First-principles data

Formula; Space group; Method; ΔE(VB1–VB2) [eV]
Cs₂K₂Au₂O; No. 12; r2SCAN meta-GGA; 0.02
Cs₃Pm₂TbSe₆; No. 12; r2SCAN+rVV10; 0.00
BaZnZr2N4; Cmcm; r2SCAN meta-GGA; 0.00
AcScO₂Se; No. 99; r2SCAN meta-GGA; 0.00
C₄H₁₂N₂S₂Zn; No. 15; r2SCAN+rVV10; 0.00
Li3ClF2; Immm; r2SCAN meta-GGA; 0.61
p-dichlorobenzene (C₆H₄Cl₂); No. 14; r2SCAN+rVV10; 0.00
C21H12; R3c; r2SCAN+rVV10; 0.00
C₂₁H₃₀AgF₆Sb; No. 146; r2SCAN+rVV10; 0.00
beta-indium monoselenide; No. 194; r2SCAN+rVV10; 0.99
BiGaO3; R3c; r2SCAN meta-GGA; 0.00
ZnSnP₂O₇; No. 2; r2SCAN meta-GGA; 0.28